Computed values

DFT-LDA run on Zr2SiC (P63/mmc) finished: unit-cell volume = 124.6 Å³, number of formula units Z = 2
mBEEF run on monoclinic MgCd2Sc6Pb3 (C2/m, monoclinic) finished: unit-cell volume (Z = 2) = 549.3 Å³
DFT (PBEsol) run on Ga7AlP2Sb6 (R3m) finished: unit-cell volume (hexagonal axes) = 1271 Å³, number of atoms in the cell = 48, volume per atom = 26.48 Å³
r²SCAN+D3(BJ) run on hexagonal SiGeO4 (P63mc, hexagonal) finished: unit-cell volume = 223.7 Å³, number of formula units Z = 2
r²SCAN+SOC run on monoclinic Mg2ScPd2 (C2/m, monoclinic) finished: unit-cell volume = 176.0 Å³, number of formula units Z = 2
DFT (r2SCAN) run on monoclinic ordered Sn0.75Si1.25GeC (Cm, monoclinic) finished: unit-cell volume = 554.8 Å³, number of atoms in the cell = 32
r²SCAN+U run on monoclinic CaMnAlF7 (P2/m, monoclinic) finished: unit-cell volume (10 atoms) = 145.2 Å³
MACE-MPA-0 (machine-learned potential) run on A15 columbium finished: unit-cell volume = 150.2 Å³, number of atoms in the cell = 8, volume per atom = 18.77 Å³
DFT (r2SCAN) run on orthorhombic Nb5Si4 (Cmce, orthorhombic) finished: unit-cell volume = 583.9 Å³, number of atoms in the cell = 36
DFT (r2SCAN) run on orthorhombic VCr2B4 (Immm, orthorhombic) finished: unit-cell volume (Z = 2) = 114.4 Å³
optB88-vdW run on KNaCdSn (F-43m) finished: unit-cell volume (16 atoms) = 443.4 Å³
DFT (PBEsol) run on MgZnSn2O6 (R3) finished: unit-cell volume (hexagonal axes) = 337.7 Å³, number of formula units Z = 3
r²SCAN+rVV10 run on orthorhombic YRh (Cmcm, orthorhombic) finished: unit-cell volume = 166.2 Å³, number of formula units Z = 4
DFT (PBEsol) run on tetragonal TaAg2Al3 (P4mm, tetragonal) finished: unit-cell volume = 97.84 Å³, number of atoms in the cell = 6, volume per atom = 16.31 Å³
hybrid DFT (HSE06) run on B1 indium mononitride finished: unit-cell volume (8 atoms) = 100.0 Å³
DFT-LDA run on rhombohedral NbMoCN (R3m, rhombohedral) finished: unit-cell volume (hexagonal axes, 12 atoms) = 124.6 Å³, volume per atom = 10.38 Å³
DFT (r2SCAN) run on Ba2TaMoO6 (Cmmm) finished: unit-cell volume (Z = 4) = 549.6 Å³
rev-vdW-DF2 run on Sn2Ge4SeTe5 (P3m1) finished: unit-cell volume = 357.3 Å³, number of atoms in the cell = 12
r²SCAN+SOC run on TaNbSb2 (Pmm2) finished: unit-cell volume = 169.6 Å³, number of formula units Z = 2
DFT (PBEsol) run on cubic sodium metatantalate finished: unit-cell volume = 61.60 Å³, number of atoms in the cell = 5, volume per atom = 12.32 Å³
r²SCAN+D4 run on monoclinic Cl2·H2O (P2/c, monoclinic) finished: unit-cell volume (10 atoms) = 154.3 Å³, volume per atom = 15.43 Å³
optB88-vdW run on ReMoS2Se2 (P3m1) finished: unit-cell volume = 118.7 Å³, number of formula units Z = 1
DFT (PBEsol) run on triclinic Sc4Ta2B3C (P1, triclinic) finished: unit-cell volume = 154.1 Å³, number of formula units Z = 1, volume per atom = 15.41 Å³
rVV10 run on OsHBr6 (C2/m) finished: unit-cell volume = 423.1 Å³, number of formula units Z = 2
DFT (r2SCAN) run on orthorhombic Ba4Bi2Cu2O9 (Pmmm, orthorhombic) finished: unit-cell volume = 295.6 Å³, number of atoms in the cell = 17, volume per atom = 17.39 Å³
DFT (PBEsol) run on orthorhombic Ga4SnSb2Te (Fmm2, orthorhombic) finished: unit-cell volume = 2792 Å³, number of formula units Z = 12, volume per atom = 29.08 Å³
DFT (r2SCAN) run on cubic BaNpO3 (Pm-3m, cubic) finished: unit-cell volume (Z = 1) = 87.20 Å³
DFT-LDA run on tetragonal TaNbRu2 (P4/mmm, tetragonal) finished: unit-cell volume = 60.97 Å³, number of formula units Z = 1, volume per atom = 15.24 Å³
DFT (r2SCAN) run on InGaO3 II finished: unit-cell volume = 115.0 Å³, number of formula units Z = 2
DFT (r2SCAN) run on tetragonal Co3Au5Ga4 (P4/mmm, tetragonal) finished: unit-cell volume (Z = 1) = 172.9 Å³
Stillinger-Weber (force field) run on monoclinic Cd5STeSe3 (Pm, monoclinic) finished: unit-cell volume = 565.2 Å³, number of formula units Z = 2
DFT (r2SCAN) run on cubic NaAc2FeS6 (Fm-3m, cubic) finished: unit-cell volume (Z = 4) = 867.7 Å³